Calculated properties

At the r2SCAN+DMFT at 600 K with a fixed double counting level, magnesium manganese germanide (MgMnGe) (P4/nmm, No. 129) shows a magnetic-ion share of the DMFT DOS at the gap edge where that share is smaller (0 if gapless or if a wide band sets the gap) of 0.00 %. At the PBEsol+DMFT at 600 K with a fixed double counting level, TaWNi6 (Pmm2) shows a magnetic-ion share of the DMFT DOS at the gap edge where that share is smaller (0 if gapless or if a wide band sets the gap) of 0.00 %. At the PBEsol+DMFT at 600 K with a fixed double counting level, Cr3S4-type Ti2FeS4 shows a magnetic-ion share of the DMFT DOS at the gap edge where that share is smaller (0 if gapless or if a wide band sets the gap) of 0.00 % and a site-averaged persistent magnetic moment μ_Fe in DMFT of 2.73 Bohr magnetons. According to r2SCAN+DMFT at 600 K with a fixed double counting, intermetallic V4MnNi10 (Immm, No. 71) (double counting: fixed, bands: r2scan, kelvin: 600) has a magnetic-ion share of the DMFT DOS at the gap edge where that share is smaller (0 if gapless or if a wide band sets the gap) of 0.00 %. At the PBEsol+DMFT at 600 K with a fixed double counting level, intermetallic TiPdAu3 (Cm, No. 8) (double counting: fixed, bands: pbesol, kelvin: 600) shows a magnetic-ion share of the DMFT DOS at the gap edge where that share is smaller (0 if gapless or if a wide band sets the gap) of 0.00 %. At the PBEsol+DMFT at 600 K level, BaMn2O4 (P21/m) shows a magnetic-ion share of the DMFT DOS at the gap edge where that share is smaller (0 if gapless or if a wide band sets the gap) of 56 %. According to r2SCAN+DMFT at 600 K with a fixed double counting, manganese boride (Mn3B) (Pnma, No. 62) (double counting: fixed, bands: r2scan, kelvin: 600) has a magnetic-ion share of the DMFT DOS at the gap edge where that share is smaller (0 if gapless or if a wide band sets the gap) of 0.00 %. At the r2SCAN+DMFT at 600 K with a fixed double counting level, intermetallic FeCoAl2 (P4/mmm, No. 123) (double counting: fixed, kelvin: 600) shows a magnetic-ion share of the DMFT DOS at the gap edge where that share is smaller (0 if gapless or if a wide band sets the gap) of 0.00 %.